When LaCo2GaN [Cmcm, no. 63] is calculated with r2SCAN meta-GGA, the energy above the ground-state hull is 137 meV atom⁻¹, the cohesive energy E_c is 4.77 eV/atom, the total density of states (TDOS) at E_F is 0.42 per eV per atom, the unrenormalized Sommerfeld coefficient γ_0 is 4.90 mJ/(mol K²) and the ρ is 7.57 g/cc.

We ran r2SCAN meta-GGA on Y2HfRh5B2 [P4/mbm] and found that its energy above the ground-state hull is 6 meV atom⁻¹, its cohesive energy E_c is 6.31 eV/atom, its total density of states (TDOS) at E_F is 0.23 per eV per atom, its unrenormalized Sommerfeld coefficient γ_0 is 5.4 mJ/(mol K²), its ρ is 9.92 g/cc and its energy of formation including the spin-orbit interaction is -0.889 eV/atom.

We ran r2SCAN meta-GGA on Ca4IrZn3 [Pmm2, no. 25] and found that its energy above the ground-state hull is 26 meV atom⁻¹, its cohesive energy E_c is 2.80 eV/atom, its total density of states (TDOS) at E_F is 0.58 per eV per atom, its unrenormalized Sommerfeld coefficient γ_0 is 11.04 mJ/(mol K²), its ρ is 4.55 g/cc and its energy of formation including the spin-orbit interaction is -0.309 eV/atom.

We ran r2SCAN meta-GGA on La2In5Sn [Pbam, no. 55] and found that its energy above the ground-state hull is 1 meV atom⁻¹, its cohesive energy E_c is 3.49 eV/atom, its total density of states (TDOS) at E_F is 0.39 per eV per atom, its unrenormalized Sommerfeld coefficient γ_0 is 7.28 mJ/(mol K²), its ρ is 7.40 g/cc and its energy of formation including the spin-orbit interaction is -0.603 eV/atom.

We ran r2SCAN meta-GGA on BiNiTe [P2_13, no. 198] and found that its energy above the ground-state hull is 18 meV atom⁻¹, its cohesive energy E_c is 3.21 eV/atom, its total density of states (TDOS) at E_F is 0.55 per eV per atom, its unrenormalized Sommerfeld coefficient γ_0 is 3.87 mJ/(mol K²), its ρ is 9.70 g/cc and its energy of formation including the spin-orbit interaction is -0.105 eV/atom.

We ran r²SCAN+U on EuMo(PO4)2 [P-1, no. 2] and found that its energy above the ground-state hull is 8 meV atom⁻¹, its total density of states (TDOS) at E_F is 0.57 per eV per atom, its unrenormalized Sommerfeld coefficient γ_0 is 16.2 mJ/(mol K²) and its ρ is 4.71 g/cc.

We ran r2SCAN meta-GGA on Sc3CuIn2 [P4/mmm, no. 123] and found that its energy above the ground-state hull is 22 meV atom⁻¹, its cohesive energy E_c is 3.92 eV/atom, its total density of states (TDOS) at E_F is 0.55 per eV per atom, its unrenormalized Sommerfeld coefficient γ_0 is 7.80 mJ/(mol K²) and its ρ is 5.76 g/cc.

We ran r2SCAN meta-GGA on Sc2Ru5GaB2 [P4/mbm, no. 127] and found that its energy above the ground-state hull is 0.0 meV atom⁻¹, its cohesive energy E_c is 6.08 eV/atom, its total density of states (TDOS) at E_F is 0.77 per eV per atom, its unrenormalized Sommerfeld coefficient γ_0 is 18.1 mJ/(mol K²) and its ρ is 8.72 g/cc.